DFT results

We ran PBEsol on Mg6LaHf [P4/mmm] and found that its cell volume V (8 atoms) is 187.6 Å³.